First-principles data

Sr2CuGa2P3 in P-6m2 | r²SCAN | total magnetic moment: 0.00 μB per formula unit
ThWB$_2$ in Pnma, orthorhombic | r²SCAN | total magnetic moment: 0.00 μB per formula unit
La$_4$CuTi$_2$O$_{11}$ in Amm2, orthorhombic | HSE06 | total magnetic moment: 0.00 μB per formula unit
Co2Pt in Cmcm | r²SCAN | total magnetic moment: 4.20 μB per formula unit